DFT results

| Crystal | Symmetry | Functional | Result |
|---|---|---|---|
| NiAs-type MgTe | - | DFT (LDA) | conventional cell volume 102.5 Å³; number of atoms in the cell 4; volume per atom 25.63 Å³ |
| AuF₃Mg | Pm-3m | DFT-PBEsol | conventional cell volume (Z = 1) 60.57 Å³ |